First-principles data

| Compound | Space group | Functional | Result |
|---|---|---|---|
| monoclinic PdPTe | Cm | DFT (LDA) | cell volume V (Z = 2) 115.2 Å³ |
| monoclinic AuSb2O6 | C2/m | r²SCAN+rVV10 | conventional cell volume (Z = 2) 233.3 Å³; volume per atom 12.96 Å³ |